## BaMnAsF (P4/nmm, tetragonal)
r²SCAN, averaged at 300 K results
direction-averaged hole mass: 0.72 m0

## Na2Pb2O3 (C2/m)
r²SCAN, averaged at 300 K results
direction-averaged hole mass: 3.04 m0

## ZnIn2ZrS5 (P3m1)
r²SCAN+rVV10, averaged at 300 K results
direction-averaged hole mass: 0.71 m0

## spinel CdAl2O4 (Fd-3m)
r²SCAN, averaged at 300 K results
direction-averaged hole mass: 1.54 m0

## SrTiTeO₆ (P312, trigonal)
r²SCAN+rVV10, averaged at 300 K results
direction-averaged hole mass: 6.42 m0

## SrCdGeO₄ (I-4, tetragonal)
a calculation of effective masses (r²SCAN on HSE06's structure, without spin-orbit coupling) results
direction-averaged hole mass: 2.07 m0
electron density-of-states effective mass: 0.38 m0
lightest principal electron mass: 0.37 m0
maximum directional electron effective mass: 0.41 m0
vertical energy gap from the conduction band edge to the next band up: 2.93 eV
valence-band DOS effective mass: 2.00 m0

## BiSbIBr (C2/m)
r²SCAN+rVV10, averaged at 300 K results
direction-averaged hole mass: 0.69 m0

## WMo₂Se₆ (P-6m2, hexagonal)
r²SCAN+D4, averaged at 300 K results
direction-averaged hole mass: 0.98 m0

## Rb₂HfBr₆ (P6₃mc, hexagonal)
r²SCAN+rVV10, averaged at 300 K results
direction-averaged hole mass: 2.32 m0

## ordered WSe₁.₅S₀.₅ (P-6m2, hexagonal)
r²SCAN, averaged at 300 K results
direction-averaged hole mass: 0.77 m0

## Mg₂SiO₄ (Cmc2₁, orthorhombic)
a calculation of effective masses (r²SCAN on HSE06's structure, without spin-orbit coupling) results
direction-averaged hole mass: 2.09 m0
electron density-of-states effective mass: 0.39 m0
lightest principal electron mass: 0.35 m0
maximum directional electron effective mass: 0.43 m0
vertical energy gap from the conduction band edge to the next band up: 1.91 eV
valence-band DOS effective mass: 5.82 m0

## LiZnF₃ (R3c, rhombohedral)
r²SCAN, averaged at 300 K results
direction-averaged hole mass: 2.99 m0